DFT results

r²SCAN predicts that HfZr2Cu4Si4 (Immm) has a wavelength (dip in reflectance) of 740 nm and a reflectance (dip in reflectance) of 46 %.
r2SCAN+rVV10 shifted to the HSE06 gap predicts that iridium(IV) iodide (C2/m) has a refractive index at long wavelengths of 2.46, an electronic permittivity of 6.06, a refractive index at 589 nm of 2.86, a birefringence at long wavelengths of 0.377, a birefringence at 589 nm of 0.628 and an onset of direct absorption at 1 per μm of 2.38 eV.
r2SCAN+U predicts that CePaMoO6 (P-31c) has a net magnetic moment of 0.33 μB per atom.
HSE06 gives K3Ba2AmO6 (C2/m) a calculated band gap of 2.71 eV.
r2SCAN with HSE06 band edges predicts that Zr on Ti's site in Ba2ZrTiO6 (Fm-3m) (in the growth that favours it most) has a formation energy with Fermi level in mid gap of 0.19 eV.
PBEsol predicts that Sr4Sn4AsP3 (Cm) (remark: doubtful) has a density of states within about 0.4 eV of the Fermi level of 0.409 states/eV per atom.
PET-OMat-S (machine-learned potential) predicts that SrGa3Al4 (P4/mmm) has a formation energy of -0.19 eV per atom.
r²SCAN predicts that dimagnesium silicate (Fddd) has an energy above hull of 96 meV/atom, a cohesive energy of 5.76 eV/atom and a density of 3.21 g/cm³. When Mg2SiO4 (phase not stated) is measured, the density is 3.21 g/cm³ (orthorhombic).